Simulation summary

crystal; symmetry; functional; result
cubic magnesium telluride (MgTe); F4̄3m, cubic; PET-OMat-S+D3(BJ) (machine-learned potential); "unit cell volume 264.7 Å³; number of formula units Z 4; volume per atom 33.09 Å³"
VSnS4; P-3m1; PBE+D3(BJ); unit cell volume (6 atoms) 117.7 Å³
monoclinic KLaRbSTe₃Y; Pm, monoclinic; r²SCAN; "unit-cell volume 290.0 Å³; number of atoms in the cell 8; volume per atom 36.25 Å³"
rhombohedral CGe₆Sn; R3m, rhombohedral; DFT-LDA; "volume of the conventional unit cell (hexagonal axes, 24 atoms) 482.8 Å³; volume per atom 20.12 Å³"
hexagonal Sn₂W; P6₄22, hexagonal; CHGNet 0.3.0 (machine-learned potential); unit cell volume (9 atoms) 183.3 Å³
Mn2Pt5Ge; Pbam; r²SCAN; unit cell volume (16 atoms) 239.2 Å³
Mg2Ni3O8; P63mc; r2SCAN+U; "unit cell volume 252.7 Å³; number of formula units Z 2"
monoclinic Ge₁₁Si₂Sn₃; Pm, monoclinic; GGA-PBEsol; "unit cell volume 392.2 Å³; number of atoms in the cell 16; volume per atom 24.51 Å³"
Co5Si3; Cmmm; GGA-PBEsol; "volume of the unit cell 164.0 Å³; number of atoms in the cell 16; volume per atom 10.25 Å³"
orthorhombic AsIn₄PSb₂; Amm2, orthorhombic; OFR2; unit-cell volume (16 atoms) 486.5 Å³
rhombohedral Au₃N₆Ti₈; R3m, rhombohedral; r²SCAN; "volume of the conventional unit cell (hexagonal axes) 600.3 Å³; number of atoms in the cell 51"
tetragonal Al₄IrNi₂Rh; P4/mmm, tetragonal; GGA-PBEsol; "unit cell volume 100.2 Å³; number of formula units Z 1; volume per atom 12.53 Å³"